According to PBEsol, ordered CaSi₁.₂₅Ge₀.₇₅ (R3m, no. 160) has a unit cell volume (hexagonal axes, 36 atoms) of 812.2 Å³.
At the r2SCAN level, C₃Mo₂Y₂ (C2/m, no. 12) shows a unit cell volume of 207.8 Å³ and a number of atoms in the cell of 14.
At the MACE-MPA-0 (machine-learned potential) level, VWMoMn (P4/nmm) shows a unit cell volume of 113.9 Å³ and a number of formula units Z of 2.
According to r2SCAN+rVV10, Te₄Zr₃ (P6₃/m, no. 176) has a unit cell volume of 420.6 Å³ and a number of formula units Z of 2.
At the PBE level, B₂MgNi₃ (P6₂22, no. 180) shows a unit cell volume (Z = 3) of 181.3 Å³ and a volume per atom of 10.07 Å³.
At the r2SCAN+U level, Co₂NiO₆Sr (P-1, no. 2) shows a unit cell volume of 236.8 Å³ and a number of atoms in the cell of 20.
At the PBEsol level, CoPdPt (Imm2, no. 44) shows a unit cell volume (Z = 2) of 81.20 Å³.
At the r2SCANh level, Ag₁₆Al₈AsGa₇S₃₂ (I-4, no. 82) shows a unit cell volume of 2756 Å³ and a number of atoms in the cell of 128.
At the PET-OMat-S (machine-learned potential) level, GeNi₂ (P-62m, no. 189) shows a unit cell volume (Z = 3) of 108.0 Å³ and a volume per atom of 12.00 Å³.
At the r2SCAN level, BrF₂Y (P2₁/m, no. 11) shows a unit cell volume (Z = 2) of 136.6 Å³ and a volume per atom of 17.08 Å³.
According to r2SCAN, CuGaCrSe4 (P4122) has a unit cell volume (Z = 4) of 575.4 Å³ and a volume per atom of 20.55 Å³.
At the r2SCAN+rVV10 level, CuInLa₂S₅ (Cmc2₁, no. 36) shows a unit cell volume (36 atoms) of 765.7 Å³.